First-principles data

[PET-MAD-S 1.6 (machine-learned potential)] Cd5MgS5Se in P3m1: volume of the conventional unit cell = 305.7 Å³, number of formula units Z = 1, volume per atom = 25.47 Å³
[r2SCAN+rVV10] Si3O4 in P2_1/c: volume of the conventional unit cell = 133.6 Å³, number of atoms in the cell = 14
[r2SCAN+U] Ni6OF11 in Amm2: volume of the conventional unit cell = 399.2 Å³, number of atoms in the cell = 36
[DFT-r2SCAN] NiPd8Be7 in Pm-3m: volume of the conventional unit cell (Z = 1) = 181.9 Å³, volume per atom = 11.37 Å³
[EAM (force field)] Cu3Pt in Pm-3m: volume of the conventional unit cell (Z = 1) = 47.19 Å³
[DFT-r2SCAN] FrTlSn2Po6 in P1: volume of the conventional unit cell (10 atoms) = 443.5 Å³
[rev-vdW-DF2] YTaSe4 in P-6m2: volume of the conventional unit cell = 147.8 Å³, number of formula units Z = 1
[PET-OMat-S (machine-learned potential)] cubic perovskite strontium cobaltite: volume of the conventional unit cell (Z = 1) = 57.60 Å³
[r2SCAN+rVV10] ZrSiSe4 in P2_1/c: volume of the conventional unit cell = 633.4 Å³, number of formula units Z = 4
[r2SCAN+rVV10] AgCaPO4 in P3m1: volume of the conventional unit cell (Z = 2) = 179.1 Å³
[DFT-HSE06] Sc2IrPd in P4/mmm: volume of the conventional unit cell = 68.83 Å³, number of atoms in the cell = 4, volume per atom = 17.21 Å³
[DFT-r2SCAN] TiNiAl5 in P4/mmm: volume of the conventional unit cell (Z = 1) = 106.5 Å³
[DFT-r2SCAN] Rb2LiPS4 in C2/c: volume of the conventional unit cell = 893.8 Å³, number of atoms in the cell = 32
[PET-MAD-S 1.6 (machine-learned potential)] alpha-TiPt: volume of the conventional unit cell = 61.75 Å³, number of atoms in the cell = 4
[DFT-r2SCAN] SrMg2Cd3 in P6/mmm: volume of the conventional unit cell = 151.4 Å³, number of atoms in the cell = 6
[DFT-r2SCAN] infinite-layer SrCuO2 in P4/mmm: volume of the conventional unit cell (Z = 1) = 52.92 Å³
[r2SCAN+rVV10] Ba2Pd6GaAs in R-3m: volume of the conventional unit cell (hexagonal axes, Z = 3) = 647.1 Å³
[DFT-PBEsol] Sc2MnNi in P4/mmm: volume of the conventional unit cell = 61.91 Å³, number of formula units Z = 1, volume per atom = 15.48 Å³
[MACE-MPA-0 (machine-learned potential)] TaNbMoAl in P4mm: volume of the conventional unit cell = 67.35 Å³, number of atoms in the cell = 4
[DFT-r2SCAN] Sc2NiCu in P2_1/m: volume of the conventional unit cell (Z = 2) = 135.8 Å³, volume per atom = 16.98 Å³
[EAM (force field)] Fe2Co3Ni3 in P-4m2: volume of the conventional unit cell (Z = 1) = 89.42 Å³, volume per atom = 11.18 Å³
[HSE06+D3] Ti8OsCu2Te in P-1: volume of the conventional unit cell (12 atoms) = 181.1 Å³
[DFT-r2SCAN] ordered Ag2Te2.5S0.5 in Pmmn: volume of the conventional unit cell (20 atoms) = 559.4 Å³
[DFT-HSE06] ZrTa2C3 in Immm: volume of the conventional unit cell = 138.4 Å³, number of formula units Z = 2
[r2SCANh] Cu2SnSeS2 in Cc: volume of the conventional unit cell (Z = 4) = 503.8 Å³
[PET-MAD-S 1.6 (machine-learned potential)] Al4As3Sb in Pmm2: volume of the conventional unit cell = 195.7 Å³, number of formula units Z = 1
[r2SCAN+rVV10] copper(I) phosphide (Cu3P) in P6_3/mmc: volume of the conventional unit cell = 98.48 Å³, number of formula units Z = 2
[DFT-r2SCAN] CsBaAu3 in Pmma: volume of the conventional unit cell = 648.8 Å³, number of atoms in the cell = 20
[r2SCAN+U] perovskite NaCoF3: volume of the conventional unit cell = 234.2 Å³, number of formula units Z = 4
[DFT-HSE06] MnNi2Al in Fm-3m (remark: doubtful): volume of the conventional unit cell (16 atoms) = 200.1 Å³
[DFT-r2SCAN] Hf3ZrO in Pm-3m: volume of the conventional unit cell = 91.00 Å³, number of atoms in the cell = 5
[PET-OMat-S (machine-learned potential)] Mo2SnGe in R3m: volume of the conventional unit cell (hexagonal axes) = 208.8 Å³, number of formula units Z = 3